| crystal | space group | theory | n-type DOS effective mass [m0] | effective density of states at the conduction band edge at room temperature [per cm³] | gap to the next-higher conduction band [eV] | m$_{h}$ [m0] | hole density-of-states effective mass [m0] | N$_{v}$ at room temperature [per cm³] |
|---|---|---|---|---|---|---|---|---|
| K$_2$TiF$_8$ | C2/m | DFT (r2SCAN) | 21 | 2.3e+21 | 1.75 | 10 | 11 | 9.6e+20 |